Simulation summary

With PBEsol, we obtain for SrMnSeO6 in P312, No. 149 a bulk modulus of 116 GPa. Calculations on Fe2Al2Si in P-3m1, No. 164 with r2SCAN yield a bulk modulus of 173 GPa. With r²SCAN+rVV10, we obtain for Ca6AlSb2 in P-62m, No. 189 a bulk modulus of 37 GPa. With PBEsol, we obtain for ordered Ge0.75Sn0.25O2 in C2/m, No. 12 a bulk modulus of 217 GPa.